First-principles data

[PET-OMAD-S (machine-learned potential)] Al2 In1 P2 Sb1 [I-4m2]: conventional cell volume (Z = 2) = 296.7 Å³
[MACE-MPA-0 (machine-learned potential)] Al2 Bi3 In3 P2 [R3m]: conventional cell volume (hexagonal axes) = 929.6 Å³, number of formula units Z = 3, volume per atom = 30.99 Å³
[rVV10] Se8 Sn1 Zr3 [R-3m]: conventional cell volume (hexagonal axes, 36 atoms) = 972.4 Å³
[r2SCAN] Be1 C2 N2 [P-43m]: conventional cell volume = 151.5 Å³, number of atoms in the cell = 10
[PBEsol] cubic scandium nitride: conventional cell volume (Z = 4) = 88.99 Å³
[LDA] Al3 Ga1 P4 [Cc]: conventional cell volume = 642.9 Å³, number of formula units Z = 4, volume per atom = 20.09 Å³
[LAK] CaBi2 [Cmcm]: conventional cell volume = 399.1 Å³, number of formula units Z = 4
[r2SCAN] Mn1 P1 V1 [Pnma]: conventional cell volume (12 atoms) = 143.4 Å³, volume per atom = 11.95 Å³
[LDA] wurtzite MgS [P63mc]: conventional cell volume (4 atoms) = 87.57 Å³
[PET-OMAD-S (machine-learned potential)] Cu6 La2 Sr1 [P6/mmm] (remark: doubtful: it relaxed to a cell whose proportions differ from the given one's by over 8%): conventional cell volume = 179.2 Å³, number of formula units Z = 1
[r2SCAN] Cu2 La2 Sn1 [Immm]: conventional cell volume (10 atoms) = 237.7 Å³
[PBEsol] α-aluminum: conventional cell volume (4 atoms) = 64.87 Å³